formula, symmetry, case, method, remark, result, lab value
Cs2UBr2Cl4, I4/mmm, -, r2SCAN+U, -, hole mass (in the ab plane) 35 m_e, -
EuPd3Al2, P6/mmm, -, r²SCAN, -, unscreened plasma energy of free electrons 4.56 eV; least unscreened plasma energy over polarisations 2.59 eV; lowest plasmon 12.34 eV; plasmonic quality −ε1/ε2 at 633 nm 0.93; sunlight absorbed by an opaque piece 34 %; daylight through a 10 nm film 38 %, -
YCuZnSi2, #119, -, r²SCAN, -, elastic constant (C11) 191 GPa; elastic constant (C12) 47.1 GPa; elastic constant (C13) 82.3 GPa; elastic constant (C33) 183 GPa; elastic constant (C44) 55.5 GPa; elastic constant (C66) 51.6 GPa, -
"C2/m Sr2Ru3O10(100) on P63/mmc Mg(10-11), fit 4", -, -, r2SCAN+rVV10, -, work of separation 4.38 J/m²; shortest distance across 1.90 Å; contact potential 0.219 eV, -
LiCu15InB15S32, #1, (011) face, r²SCAN, may be polar, surface energy 0.39 J/m2, -
Mg5CdO6, #12, "magnesium vacancy defect, site multiplicity 4, Wyckoff letter h, frac. coords 0 0.17 0.5", r2SCAN with HSE06 band edges, further charges may be stable, emission width at 300 K (electron capture at charge -1) 0.65 eV, -
Ama2 Sr2SnS4(010)/R-3c ScBO3(10-14) heterojunction, -, -, r2SCAN+rVV10 with HSE06 band edges, -, valence offset (film less substrate) 2.60 eV; conduction offset (film less substrate) -0.13 eV, -
KYCu2O4, P4/mmm, -, r²SCAN, -, mean field temperature 334 K; Curie Weiss temperature -348 K; magnon bandwidth 502 meV; fastest magnon speed 130 km/s, -
MnPt4Cu, P21/m, -, r²SCAN, -, calculated band gap 0.00 eV, -
KV2O4(IO3)3, #46, -, r²SCAN, -, gap slope with pressure -61.7 meV/GPa; calculated gap slope with log volume 1.79 eV; calculated least direct gap slope with log volume 1.97 eV; hydrostatic bulk modulus 29.0 GPa, -
Zn4Sn2SeS3Cl8, #6, -, "r2SCAN+rVV10 with independent particles and HSE06's gap, at long wavelengths", -, long-wave birefringence by independent particles 0.112; long-wave refractive index by independent particles 2.11, -
LaRh, #11, -, r²SCAN, -, volume 23.6 Å³/atom, -
I-43d Bi4Si3O12(100)/P63mc BeO(11-20) junction, -, -, r2SCAN+rVV10, -, work of separation 0.824 J/m²; shortest distance across 1.58 Å; interface dipole -0.643 eV, -
Zn2SnSiN4, #31, "praseodymium atom occupying a zinc lattice site, assuming phase equilibrium with the bulk decomposition products", r2SCAN with HSE06 band edges, -, formation energy with Fermi level at valence band top (charge +1) 0.85 eV; formation energy with Fermi level at valence band top (charge 0) 3.37 eV, -
Al4AsSbBi2, #10, -, PBEsol, -, calculated band gap 0.00 eV, -
ErPuI6, #148, -, r2SCAN+rVV10 shifted to the HSE06 gap, -, refractive index at long wavelengths 2.08; electronic permittivity 4.31; refractive index at 589 nm 2.16; birefringence at long wavelengths 0.012; birefringence at 589 nm 0.021; onset of direct absorption at 1 per μm 2.81 eV, -
CrPSe4, #12, -, r2SCAN+rVV10, -, shear modulus 19.0 GPa; Young's modulus 47.1 GPa; Poisson ratio 0.24; density 4.70 g/cm³; hydrostatic bulk modulus 24.4 GPa; universal anisotropy index 3.0, -
SrAgPt2Sn, I-4m2, -, SCAN, -, energy of formation -0.68 eV/atom, -
BaAg2SbSe4, #23, -, r2SCAN+rVV10, -, "electrons per atom (filled shells, Ag 4d) 9.8; band centre from the Fermi level (filled shells, Ag 4d) -4.26 eV; electrons per atom (filled shells, Ba 5p) 6.0; band centre from the Fermi level (filled shells, Ba 5p) -13.57 eV; electrons per atom (filled shells, Sb 5s) 1.8; band centre from the Fermi level (filled shells, Sb 5s) -9.80 eV", -
Sr2CuAu6Si, #166, -, r²SCAN, -, reflectance (450 nm) 54 %; reflectance (550 nm) 51 %; reflectance (633 nm) 60 %; reflectance (650 nm) 62 %, -
Mg2Sc2MoWO8, C2/m, -, PBEsol, not the ground state, volume 11.4 Å³/atom, -
BaSb2O6, P-31m, "interstitial Sb, in the growth that favours it most", r2SCAN with HSE06 band edges, further charges may be stable, formation energy with Fermi level at valence band top (charge +5) -9.15 eV; formation energy with Fermi level at valence band top (charge +3) -5.77 eV; formation energy with Fermi level at valence band top (charge +2) -2.77 eV; formation energy with Fermi level at valence band top (charge +1) 0.44 eV; formation energy with Fermi level at valence band top (charge 0) 5.20 eV, -
NaBi(CO3)2, #15, -, r²SCAN, -, hole mass (at 5° from the normal to the bc plane) 2.3 m_e; hole mass (along b) 5.9 m_e; hole mass (at 5° from c) 9.4 m_e, -
Mg2GeO4, #227, "beryllium atom occupying a magnesium lattice site, substitution level 1/8", HSE06, -, calculated widest gap near the Fermi level 4.763 eV; calculated gap between filled and empty levels 4.763 eV, "Mg2GeO4 (spinel, Fd-3m): optical gap 5.1 eV (film, spectroscopic ellipsometry)"